DFT results

Task: estimate the r2SCAN+U result for V2Si2O7 (space group P-1).
Answer: total spin moment 0.00 μB/formula unit

Q: What does LDA (VWN) give for CoAgCu2 (space group Cmmm) (remark: another spin order may be lower)?
A: The magnetic moment is 1.48 μB/formula unit.